Calculated properties

According to r2SCAN+U, LaNiO2(O2) in P-1 has a root-mean-square displacement of La along one axis at 298 K of 0.078 angstrom, a root-mean-square displacement of Ni along one axis at 298 K of 0.077 angstrom and a root-mean-square displacement of O along one axis at 298 K of 0.094 angstrom.
According to HSE, orthorhombic InLaO3 has a formation energy of -2.6 eV atom⁻¹.
At the GGA-PBEsol level, AlCsTe2 in I4/mcm, No. 140 shows a hole eff. mass (directional harmonic avg.) of 0.509 m_0.
At the r2SCAN+rVV10 level, the rhombohedral MgCN2 (01-12)/hexagonal MoSe2 (0001) interface shows a work of separation per unit area of 0.34 J m⁻², a d_min (film–substrate) of 3.25 angstrom and an interface dipole potential of -0.02 eV.
According to r2SCAN+rVV10, SnSb4Te7 in P-3m1 has an average vibrational frequency of the tin atoms of 80 cm⁻¹, an average vibrational frequency of the antimony atoms of 85 cm⁻¹ and an average vibrational frequency of the tellurium atoms of 89 cm⁻¹.
According to r²SCAN, Mg2N3V in Cmc2_1, No. 36 has a largest longitudinal piezoelectric stress constant of 1.72 C/m2, a piezoelectric coefficient d33 maximized over crystal orientation of 33.2 pC/N, a max. piezo charge constant d (shear mode) of 36.5 pC/N, an absolute hydrostatic piezoelectric constant dh of 8.5 pC/N, an effective g33 along the optimum direction of 167 mV m/N and a maximum thickness-mode electromechanical coupling coefficient k_t² of 14.6 %.
At the r2SCAN+U level, Rb2LiFeF6 in Fm-3m shows a rigidity modulus of 23 GPa and a Young's modulus of 59 GPa.
At the GW (G0W0 from r2SCAN) level, InMoO4 in Cmmm, No. 65 shows a calculated minimum vertical gap between the valence and conduction bands of 1.68 eV, a calculated SOC-corrected band gap of 1.48 eV, a VBM splitting between the two spin channels of 1.91 eV, a CBM splitting between the two spin channels of 0.05 eV, a Z(VBM) of 0.73 and a renormalisation factor Z at the conduction-band minimum of 0.73.
According to r²SCAN, La4N2SSe2 in C2/m, No. 12 has a root-mean-square displacement of La along one axis at 298 K of 0.088 angstrom, a root-mean-square displacement of N along one axis at 298 K of 0.093 angstrom, a root-mean-square displacement of Se along one axis at 298 K of 0.107 angstrom and a root-mean-square displacement of S along one axis at 298 K of 0.096 angstrom.
At the r2SCAN shifted to the HSE06 gap level, Ag2Cr3S8Ta in P2/m, No. 10 shows a refractive index n (λ → ∞) of 3.21, an electronic dielectric constant of 10.3, a refractive index n (λ = 589 nm) of 3.90, a Δn (long-wavelength limit) of 0.308, a birefringence (λ = 589 nm) of 0.794 and an absorption threshold for vertical transitions at α = 1 μm⁻¹ of 1.44 eV.
At the r2SCAN+U and HSE06 level, MgMn4O8 in Pc, No. 7 shows a square of the largest thickness-shear coupling factor k of 0.5 %, a largest effective transverse piezoelectric coefficient of a clamped film of 0.30 C/m2 and a largest piezoelectric energy harvesting (PEH) figure of merit of 1.0 GPa.
According to r2SCAN + spin-orbit coupling, holes in BiI3 in P-31m (remark: The undoped crystal's own electrons and holes change the coefficient by 10 μV/K or more up to 10¹⁸ per cm³ at 900 K, and the second set's often at heavier doping and lower temperature too. Those values hang on the gap, and on giving electrons and holes the same relaxation time. r2SCAN usually makes a gap too narrow. HSE06 gives these bands a gap of 1.53 eV) has a highest power factor normalised by the relaxation time at 300 K of 13 ×10¹⁰ W/(m K² s), a highest power factor normalised by the relaxation time at 600 K of 22 ×10¹⁰ W/(m K² s) and a highest power factor normalised by the relaxation time at 900 K of 27 ×10¹⁰ W/(m K² s).
At the r²SCAN level, Cd2InKSe2Te2 in Fmm2, No. 42 shows a volume per atom of 34 Å3/atom.
At the r²SCAN level, AlLaZn in Imm2, No. 44 shows an a-axis length of 4.675 angstrom, a lattice parameter b of 7.764 angstrom, a cell length c of 7.609 angstrom, a crystallographic density Dx of 5.562 g/cm^3, a mean distance to the closest neighbouring atom of 2.820 angstrom and a separation of the closest pair of atoms of 2.645 angstrom.
According to r²SCAN, ScWOs in Imma has a volume per atom of 17 Å3/atom.
At the HSE level, Cu2SSe2Sn in Cc, No. 9 shows a formation energy of -0.4 eV atom⁻¹.
According to HSE, As(i) in As2Se3 in P-1, No. 2 has an E(1+/0) - E_VBM of 1.02 eV, an E_CBM - E(1+/0) of 0.88 eV, an E(0/1−) - E_VBM of 1.06 eV and an E_CBM - E(0/1−) of 0.84 eV.
According to rVV10, SnIn2Se4 in R-3m has an electronic DOS in a window of about ±0.2 eV centered on the Fermi energy of 0.102 states/eV per atom, a G_VRH of 13.95 GPa, an aggregate Young's modulus Y (VRH) of 37.44 GPa, a single-crystal elastic constant C11 of 74.29 GPa, a single-crystal elastic constant C12 of 38.16 GPa and a single-crystal elastic constant C13 of 25.18 GPa.
At the HSE level, CuNaO2 in C2/m, No. 12 (temperature: 300) shows a c-axis lattice thermal conductivity at 300 K from the Boltzmann transport equation with HSE06 of 5.15 W/m-K.
According to HSE, Ba3Cl2O5W in Cmcm, No. 63 has a calculated minimum vertical gap between the valence and conduction bands of 5.14 eV, a calculated SOC-corrected band gap of 5.12 eV and a calculated minimum direct band gap with spin-orbit coupling of 5.12 eV.
According to r²SCAN, Ba3NbO8Sr3 in R-3m, No. 166 (at a temperature of 300 K) has a 50% thermal conductivity accumulation frequency of 50 cm⁻¹ and a 90% thermal conductivity accumulation frequency of 272 cm⁻¹.
At the HSE06 + spin-orbit coupling level, the In0.625Ga0.375As0.5625Sb0.4375/AlxGa1−xSb (x = 0.6875) heterojunction, pseudomorphic on InAs(110) shows a conduction-band offset (Al0.6875Ga0.3125Sb minus In0.625Ga0.375As0.5625Sb0.4375) of 1.02 eV, a valence-band offset (In0.625Ga0.375As0.5625Sb0.4375 minus Al0.6875Ga0.3125Sb) of 0.0205 eV, a calculated Eg(In0.625Ga0.375As0.5625Sb0.4375) of 0.232 eV and a calculated Eg(Al0.6875Ga0.3125Sb) of 1.27 eV.
At the r²SCAN level, Al2BiSr5 in I4/mcm, No. 140 shows a principal EFG component Vzz at the Al site of 1.65 ×10²¹ V/m², a ηQ(Al) of 0.81, a modulus of the aluminum nuclear quadrupole coupling e²Qq/h of 5.86 MHz, a highest zero-field quadrupole resonance frequency of the Al nuclei of 1.60 MHz, a principal EFG component Vzz at the Bi site of 5.02 ×10²¹ V/m² and a ηQ(Bi) of 0.00.
At the GGA-PBEsol level, C3GeSi4 in P-43m, No. 215 ((001) in-plane biaxial strain of -1.6%) (remark: without LO-TO splitting) shows a highest-frequency Γ mode without LO–TO splitting of 672 cm⁻¹.